First-principles data

r²SCAN gives UCs2O4 (space group I4/mmm, tetragonal) (temperature: 600 K) a median vg (heat carriers, lowest-κ direction) of 1.7 km/s and a median lifetime of heat-carrying phonons along the direction of lowest thermal conductivity of 3.0 ps.
r2SCAN+rVV10 predicts that monoclinic GeAs (space group C2/m, monoclinic) (temperature: 300 K) has a median vg (heat carriers, lowest-κ direction) of 0.80 km/s and a median lifetime of heat-carrying phonons along the direction of lowest thermal conductivity of 59 ps.
r²SCAN predicts that PdSeO3 (space group Pnma, orthorhombic) (temperature: 600 K) has a median speed of the phonons responsible for heat conduction along the easiest heat-flow direction of 2.2 km/s and a median lifetime of phonons carrying heat along the best-conducting direction of 5.3 ps.
r2SCAN+U gives RbCrS2O8 (space group P-3, trigonal) (temperature: 300 K) a median vg (heat carriers, lowest-κ direction) of 1.7 km/s.